Computed values

crystal & space group & method & spin moment of Ni [μB] \\
\hline
infinite-layer NiLaO2 & - & HSE06+D3 & 1.09 \\
antiperovskite Ni3MgC & - & r²SCAN+D3 & 0.17 \\
barium nickel tantalate & P-3m1, #164 & RPBE & 1.62 \\